Computed values

| Compound | Symmetry | Method | Average volume per atom [A^3/atom] |
|---|---|---|---|
| orthorhombic CrV₂Ti | Immm, orthorhombic | r²SCAN+rVV10 | 13.5 |
| hexagonal AlPdSr | P6̄2m, hexagonal | DFT-r2SCAN | 22.4 |
| tetragonal Al₅AgPd₄ | P4/mmm, tetragonal | OFR2 | 14.4 |
| Mg2Pd5In | Pbam | DFT-r2SCAN | 15.8 |